Calculated properties

formula, symmetry, theory, ratio of a-axis electrical conductivity to relaxation time at 600 K without doping [×10¹⁸ per Ω m s], ratio of a-axis electrical conductivity to relaxation time at 900 K without doping [×10¹⁸ per Ω m s], c-axis electrical conductivity per relaxation time σ/τ of the undoped material at 600 K [×10¹⁸ per Ω m s], c-axis electrical conductivity per relaxation time σ/τ of the undoped material at 900 K [×10¹⁸ per Ω m s]
BiAlNi₂Zr₂, No. 122, HSE06 + SOC, 0.021, 0.36, 0.014, 0.25